Calculated properties

With PBEsol, we obtain for orthorhombic TlCuThTe3 (Cmcm) a unit cell volume of 738.5 Å³, a number of formula units Z of 4 and a volume per atom of 30.77 Å³. With r²SCAN, we obtain for monoclinic Na2HfS3 (C2/m) a unit cell volume of 497.5 Å³ and a number of atoms in the cell of 24. Calculations on tetragonal GeScSbSe4 (I-4m2) with PBEsol yield a unit cell volume of 338.0 Å³ and a number of atoms in the cell of 14. Calculations on orthorhombic Sc2Co4BCSi2 (Amm2) with MACE-MPA-0 (machine-learned potential) yield a unit cell volume (20 atoms) of 231.2 Å³. With r²SCAN, we obtain for tetragonal CeTh2O6 (I4/mmm) a unit cell volume of 256.5 Å³ and a number of atoms in the cell of 18. Calculations on rhombohedral NaInBr3 (R3) with r²SCAN+rVV10 yield a unit cell volume (hexagonal axes, Z = 6) of 936.3 Å³ and a volume per atom of 31.21 Å³. With r²SCAN, we obtain for Cu3C (R-3c) a unit cell volume (hexagonal axes, 24 atoms) of 268.2 Å³. With Tersoff (force field), we obtain for SiGe (P21/m) a unit cell volume of 170.2 Å³ and a number of formula units Z of 4. Calculations on rhombohedral TiIr3O8 (R-3) with PET-MAD-S 1.6 (machine-learned potential) yield a unit cell volume (hexagonal axes) of 349.0 Å³ and a number of formula units Z of 3. With PET-OMAD-S (machine-learned potential), we obtain for orthorhombic SnHfSi2O8 (Cmm2) a unit cell volume (Z = 2) of 239.0 Å³ and a volume per atom of 9.958 Å³. With r²SCAN, we obtain for niobium (Nb) a unit cell volume (2 atoms) of 36.00 Å³ and a volume per atom of 18.00 Å³. With r²SCAN, we obtain for orthorhombic W2NiPt (Cmcm) a unit cell volume of 229.1 Å³ and a number of atoms in the cell of 16. With PBEsol, we obtain for gallium arsenide (GaAs) a unit cell volume (8 atoms) of 181.7 Å³. With SevenNet-l3i5 (machine-learned potential), we obtain for orthorhombic indium suboxide (In2O) (Imma) a unit cell volume of 238.6 Å³ and a number of atoms in the cell of 12. With r²SCAN, we obtain for monoclinic GaAl3N2P2 (Cm) a unit cell volume of 240.1 Å³ and a number of formula units Z of 2. Calculations on tetragonal HfCoPdIn (P4_2/mmc) with MACE-MPA-0 (machine-learned potential) yield a unit cell volume (Z = 2) of 132.2 Å³. Calculations on orthorhombic CaSn2O3 (Pnma) with r²SCAN yield a unit cell volume of 422.4 Å³ and a number of atoms in the cell of 24. Calculations on cubic CsBaBi (F-43m) with r²SCAN+rVV10 yield a unit cell volume of 647.0 Å³ and a number of formula units Z of 4. With r²SCAN+rVV10, we obtain for TiCo4Pt (F-43m) (remark: doubtful) a unit cell volume of 293.0 Å³ and a number of formula units Z of 4. With rVV10, we obtain for rhombohedral WTe3Se8 (R-3m) a unit cell volume (hexagonal axes) of 1016 Å³ and a number of atoms in the cell of 36. Calculations on Mo3N2 (R-3m) with rev-vdW-DF2 yield a unit cell volume (hexagonal axes) of 168.2 Å³ and a number of atoms in the cell of 15. With HSE06, we obtain for tetragonal Cd3Pt4Li (I4/mmm) a unit cell volume of 260.6 Å³ and a number of atoms in the cell of 16. Calculations on tetragonal ordered Sr0.5Ca0.5NbNO2 (I4mm) with r²SCAN yield a unit cell volume (20 atoms) of 279.7 Å³ and a volume per atom of 13.99 Å³. With PBE, we obtain for rhombohedral SbAlPAs (R3m) a unit cell volume (hexagonal axes, Z = 3) of 340.2 Å³ and a volume per atom of 28.35 Å³. With SevenNet-l3i5 (machine-learned potential), we obtain for tetragonal La4YSe5 (I4/m) a unit cell volume (20 atoms) of 552.0 Å³. Calculations on trigonal InGa5P5Sb (P3m1) with optB88-vdW yield a unit cell volume (12 atoms) of 282.8 Å³. Calculations on cubic Al4P3N (Pm-3m) with HISS yield a unit cell volume of 111.9 Å³ and a number of atoms in the cell of 8. Calculations on tetragonal K5PS (P4/mmm) with SCAN yield a unit cell volume (Z = 1) of 222.8 Å³. With PBEsol, we obtain for rhombohedral dibarium nitride (Ba2N) (R-3m) a unit cell volume (hexagonal axes) of 303.8 Å³ and a number of formula units Z of 3. With r²SCAN+rVV10, we obtain for tetragonal Zr2MnZn (P4/mmm) a unit cell volume of 67.92 Å³ and a number of formula units Z of 1. With MACE-MPA-0 (machine-learned potential), we obtain for tetragonal B2NP (P-4m2) (remark: doubtful: it relaxed to a cell whose proportions differ from the given one's by over 8%) a unit cell volume (Z = 1) of 35.25 Å³. Calculations on cubic Ni5O8 (F-43m) with PET-OMat-S (machine-learned potential) yield a unit cell volume of 552.3 Å³, a number of formula units Z of 4 and a volume per atom of 10.62 Å³.